First-principles data

Compound	Space group	Method	Unit cell volume (2 atoms) [Å³]
VRh	P4/mmm	MACE-MPA-0 (machine-learned potential)	27.38